First-principles data

Formula & Space group & System & Theory & Result \\
\hline
stannite Cu2CdSnS4 & - & +3.6% uniaxial strain along [100], other dimensions held & PET-MAD-S 1.6 (machine-learned potential) & lowest zone-centre optic mode frequency (negative when imaginary) 62.71 cm^-1 \\
ordered TiTa0.5Nb0.5Ge & P-4m2, No. 115 & - & PBEsol & lowest zone-centre optic mode frequency (negative when imaginary) 109.5 cm^-1 \\
antifluorite K2Te & - & +4.5% uniaxial strain along [001] & r²SCAN & lowest zone-centre optic mode frequency (negative when imaginary) 101.1 cm^-1 \\
LaZn3Al & I4mm, No. 107 & - & HSE06 & lowest zone-centre optic mode frequency (negative when imaginary) 73.28 cm^-1 \\
Ba2ScAuO4 & P4/mmm, No. 123 & on the lattice of Ba2ScAgO4 & r²SCAN & lowest zone-centre optic mode frequency (negative when imaginary) 70.69 cm^-1; mean electronic dielectric constant ε_∞ 4.495; polarization-averaged long-wavelength refractive index 2.120; extraordinary minus ordinary refractive index 0.129 \\
Sr2IrCd & Cm, No. 8 & - & PBEsol & lowest zone-centre optic mode frequency (negative when imaginary) 78.81 cm^-1 \\
LuZr4 & I4/m, No. 87 & - & PET-OMat-S (machine-learned potential) & lowest zone-centre optic mode frequency (negative when imaginary) 90.41 cm^-1 \\
half-Heusler TiPtGe & F-43m, No. 216 & +2% uniaxial strain along [001] & HSE06 & lowest zone-centre optic mode frequency (negative when imaginary) 198.9 cm^-1 \\
BaSrCaFeS6 & F-43m, No. 216 & - & r²SCAN & lowest zone-centre optic mode frequency (negative when imaginary) -83.78 cm^-1 \\
zinc-blende Si0.5Ge0.5 & - & +2.25% uniaxial strain along [110] & r²SCAN & lowest zone-centre optic mode frequency (negative when imaginary) 404.0 cm^-1; direction-averaged lattice contribution to the thermal conductivity at 300 K 117.7 W m⁻¹ K⁻¹; average lattice thermal conductivity of the isotopically pure crystal at 300 K 178.8 W m⁻¹ K⁻¹ \\
ScPd2Si2 & I4/mmm, No. 139 & - & r²SCAN & lowest zone-centre optic mode frequency (negative when imaginary) 84.74 cm^-1 \\
MgScNi & I4mm, No. 107 & - & PET-OMat-S (machine-learned potential) & lowest zone-centre optic mode frequency (negative when imaginary) 178.5 cm^-1 \\